Simulation summary

We ran r2SCAN+rVV10 on rhombohedral BiAgY$_{4}$S$_{8}$ (space group R3m) and found that its average net Bader charge per Ag atom is 0.48 e, its average net Bader charge per Y atom is 2.04 e, its average net Bader charge per Bi atom is 1.38 e and its average net Bader charge per S atom is -1.25 e.

When Ho2Re3Si5 (space group P4/mnc) is calculated with r2SCAN (remark: 4f levels left out), the computed bandgap is 0.00 eV.